First-principles data

HgMoO4 in Pmn2_1 by r2SCAN+D4 → density 6.47 g cm⁻³
Na7Ni12Te6O36 in P2 by r2SCAN+U → density 4.71 g cm⁻³, signed distance to the hull of all other phases (positive above) 28 meV atom⁻¹, density of states at the Fermi level 0.13 per eV per atom
Mn9Be4Al3 in I4/mmm by r2SCAN → density 5.26 g cm⁻³, cohesive energy (E_coh) 3.55 eV per atom, density of states at the Fermi level 0.553 per eV per atom
Ge7Sb2Se10 in R-3m by r2SCAN+rVV10 → density 5.48 g cm⁻³, signed distance to the hull of all other phases (positive above) 23 meV atom⁻¹, cohesive energy (E_coh) 3.44 eV per atom, density of states at the Fermi level 0.00 per eV per atom
Gd(OH)3 in P6_3/m by PBE → density 5.33 g cm⁻³, signed distance to the hull of all other phases (positive above) 17 meV atom⁻¹, cohesive energy (E_coh) 4.74 eV per atom; vs lab value: density 5.56 g/cm³
hexagonal LaBr3 by r2SCAN → density 4.94 g cm⁻³, signed distance to the hull of all other phases (positive above) -254 meV atom⁻¹, cohesive energy (E_coh) 4.28 eV per atom; vs lab value: density 5.07 g/cm³, cohesive energy 4.32 eV per atom (heats of formation)
Au2PbSb in Pmc2_1 by PBEsol → density 13.28 g cm⁻³, density of states at the Fermi level 0.40 per eV per atom
CsCu2I3 in Cmcm by r2SCAN+rVV10 → density 5.23 g cm⁻³, signed distance to the hull of all other phases (positive above) 6 meV atom⁻¹, cohesive energy (E_coh) 2.96 eV per atom; vs lab value: density 5.01 g/cm³ (single crystal)